Within PBE0, the (Al_Zn–Li_Zn) defect complex in Ga1 In1 O4 Zn1 (space group P2/m) (ordered alloy) is found to have a transition level above valence band (+1/0) of 0.60 eV. Be on B's site next to Mg on B's site in h-BN (space group P63/mmc) was studied in HSE06 (remark: the host may rearrange around Be_B–Mg_B(+1); Be_B–Mg_B(0) has rearranged away from the named sites), where its transition level above valence band (+1/0) equals 0.29 eV and its transition level below conduction band (+1/0) equals 5.26 eV. An Al_Cu center in ordered CuAlSe0.5S1.5 (space group C2) was studied in r2SCAN with HSE06 band edges, where its transition level above valence band (+2/0) equals 1.72 eV, its transition level below conduction band (+2/0) equals 1.13 eV, its transition level above valence band (0/-2) equals 2.82 eV and its transition level below conduction band (0/-2) equals 0.03 eV. A C_O center in K1 O2 Sc1 (space group R-3m) was studied in HSE06 (remark: further charges may be stable), where its transition level above valence band (+4/0) equals 2.45 eV, its transition level below conduction band (+4/0) equals 2.91 eV, its transition level above valence band (0/-1) equals 3.35 eV, its transition level below conduction band (0/-1) equals 2.01 eV, its transition level above valence band (-1/-2) equals 3.93 eV and its transition level below conduction band (-1/-2) equals 1.44 eV. The (Sb_Si–Va_Si) defect complex in zinc blende Si0.5Ge0.5 (ordered alloy) was studied in HSE06 (remark: Sb_Si–v_Si(0) can rearrange into a lower defect; Sb_Si–v_Si(-1) can rearrange into a lower defect; Sb_Si–v_Si can rearrange into a lower defect), where its transition level above valence band (0/-1) equals 0.52 eV and its transition level below conduction band (0/-1) equals 0.58 eV. Within r2SCAN with HSE06 band edges, a Li_Ca center in collinsite (Ca2Mg(PO4)2·2H2O) (remark: further charges may be stable) is found to have a transition level above valence band (0/-1) of 1.82 eV and a transition level below conduction band (0/-1) of 5.65 eV. Within HSE06, the (La_Zr–Va_O) defect complex in zircon-type ZrSiO4 is found to have a transition level above valence band (+2/+1) of 0.13 eV, a transition level below conduction band (+2/+1) of 6.32 eV, a transition level above valence band (+1/-1) of 3.69 eV, a transition level below conduction band (+1/-1) of 2.76 eV, a transition level above valence band (-1/-2) of 6.23 eV and a transition level below conduction band (-1/-2) of 0.22 eV. A Ba_Sn center in rutile SnO2 (space group P42/mnm) was studied in HSE06, where its transition level above valence band (-1/-2) equals 1.55 eV and its transition level below conduction band (-1/-2) equals 1.29 eV. An Ag_Cd center in Ag1 Cd1 Cu1 Si1 Te4 (space group I-4) was studied in r2SCAN+rVV10 with HSE06 band edges, where its transition level above valence band (0/-1) equals 0.04 eV and its transition level below conduction band (0/-1) equals 1.13 eV. A Va_K center in Cu1 K1 S1 (space group Pnma) was studied in r2SCAN+rVV10 with HSE06 band edges (remark: further charges may be stable), where its transition level above valence band (0/-1) equals 0.97 eV and its transition level below conduction band (0/-1) equals 1.97 eV. Within r2SCAN with HSE06 band edges, a Va_O center in O6 Sb1 Sc1 Ti1 (space group P-31c) (remark: further charges may be stable) is found to have a transition level above valence band (+2/0) of 2.40 eV and a transition level below conduction band (+2/0) of 2.03 eV. Within r2SCAN with HSE06 band edges, a F_O center in F1 K5 O13 Si4 Y2 (space group P21/m) (on the 2e position, fractional coordinates 0.72, 0.25, 0.49) is found to have a transition level above valence band (+1/-1) of 4.72 eV and a transition level below conduction band (+1/-1) of 1.46 eV.